Simulation summary

| Compound | Space group | System | Method | Intrinsic electron–polar-phonon scattering rate at 600 K [per ps] | Thermoelectric power from AMSET for 10¹⁹ electrons/cm³ at 600 K [uV/K] |
|---|---|---|---|---|---|
| Ga2GeTe | I-42d | temperature: 600, bands: hse06, carriers: electrons, doping: 19 | AMSET without the carriers' screening of phonons (r2SCAN's bands fitted to HSE06's, with spin-orbit coupling) | 16.8 | -267 |